potassium trichlorostannate (R3c)
functional: DFT (r2SCAN)
clamped-ion dielectric permittivity ε(∞): 3.32

strontium thiocyanate (C2/m)
functional: DFT (r2SCAN)
clamped-ion dielectric permittivity ε(∞): 3.19
min ω<sub>opt</sub>(Γ): 76 cm⁻¹
maximum zone-center phonon frequency with LO-TO splitting: 2150 cm⁻¹

NbON (I41md)
functional: DFT (r2SCAN)
clamped-ion dielectric permittivity ε(∞): 8.02

mercurous bromide (I4/mmm)
functional: DFT (r2SCAN)
clamped-ion dielectric permittivity ε(∞): 5.82

Ag<sub>2</sub>Cs<sub>3</sub>LiTe<sub>3</sub> (Pmmn)
functional: DFT (r2SCAN)
clamped-ion dielectric permittivity ε(∞): 5.42

NiP<sub>8</sub> (P1)
functional: DFT (r2SCAN)
clamped-ion dielectric permittivity ε(∞): 19.13
lowest optical phonon frequency: 102 cm⁻¹
maximum zone-center phonon frequency with LO-TO splitting: 479 cm⁻¹
highest principal index of refraction: 4.77
mean Born dynamical charge on Ni: -2.18 e

AgCuS<sub>2</sub>Tl<sub>2</sub> (P2<sub>1</sub>/c)
functional: DFT (r2SCAN)
clamped-ion dielectric permittivity ε(∞): 9.26
lowest optical phonon frequency: 21 cm⁻¹
maximum zone-center phonon frequency with LO-TO splitting: 398 cm⁻¹
frequency of Cu vibrating in phase with its periodic images: 170 cm⁻¹

thallium chloride (Fm-3m)
functional: DFT (r2SCAN)
clamped-ion dielectric permittivity ε(∞): 4.05
min ω<sub>opt</sub>(Γ): 75 cm⁻¹
maximum zone-center phonon frequency with LO-TO splitting: 161 cm⁻¹
experiment: TlCl (Pm-3m): electronic permittivity = 5.1 (table mostly at 300 K)

GaInTe<sub>4</sub>Tl<sub>2</sub> (I-42m)
functional: DFT (r2SCAN)
clamped-ion dielectric permittivity ε(∞): 11.44

O<sub>2</sub>ScTl (R-3m)
functional: DFT (r2SCAN)
clamped-ion dielectric permittivity ε(∞): 7.88
lowest optical phonon frequency: 17 cm⁻¹
maximum zone-center phonon frequency with LO-TO splitting: 577 cm⁻¹
highest principal index of refraction: 2.95
largest principal component of the Born dynamical charge on scandium: 4.36 e

MgF2 (Pa-3)
functional: hybrid DFT (HSE06)
clamped-ion dielectric permittivity ε(∞): 2.01
min ω<sub>opt</sub>(Γ): 130 cm⁻¹
maximum zone-center phonon frequency with LO-TO splitting: 600 cm⁻¹
experiment: MgF2 (rutile, P42/mnm): electronic permittivity = 1.9

AuCuSe<sub>4</sub> (P2<sub>1</sub>/m)
functional: DFT (r2SCAN)
clamped-ion dielectric permittivity ε(∞): 16.11
min ω<sub>opt</sub>(Γ): 59 cm⁻¹
maximum zone-center phonon frequency with LO-TO splitting: 244 cm⁻¹
dielectric factor 1/ε∞ − 1/ε0 in the Fröhlich coupling: 0.0057

SnP2Se6 (Fdd2)
functional: DFT (r2SCAN)
clamped-ion dielectric permittivity ε(∞): 6.39

κ-alumina
functional: DFT (r2SCAN)
clamped-ion dielectric permittivity ε(∞): 3.03
min ω<sub>opt</sub>(Γ): 137 cm⁻¹
maximum zone-center phonon frequency with LO-TO splitting: 952 cm⁻¹
average polar-mode frequency ⟨ω⟩: 273 cm⁻¹
experiment: Al2O3 (amorphous): electronic permittivity = 3.2

KNaSe (Pnma)
functional: DFT (r2SCAN)
clamped-ion dielectric permittivity ε(∞): 3.63

BBeF<sub>5</sub> (I2<sub>1</sub>2<sub>1</sub>2<sub>1</sub>)
functional: DFT (r2SCAN)
clamped-ion dielectric permittivity ε(∞): 1.67

Au<sub>2</sub>O<sub>16</sub>S<sub>4</sub>Sr (C2/c)
functional: DFT (r2SCAN)
clamped-ion dielectric permittivity ε(∞): 3.03

Li<sub>2</sub>PtSe<sub>2</sub> (Cmc2<sub>1</sub>)
functional: DFT (r2SCAN)
clamped-ion dielectric permittivity ε(∞): 8.46

NaAl2Se3I (Cm)
functional: DFT (r2SCAN)
clamped-ion dielectric permittivity ε(∞): 4.14

BeCN<sub>2</sub> (I-4m2)
functional: hybrid DFT (HSE06)
clamped-ion dielectric permittivity ε(∞): 3.44
min ω<sub>opt</sub>(Γ): 375 cm⁻¹
maximum zone-center phonon frequency with LO-TO splitting: 2343 cm⁻¹

LiP<sub>2</sub>S<sub>6</sub>Y (P-31c)
functional: DFT (r2SCAN)
clamped-ion dielectric permittivity ε(∞): 4.87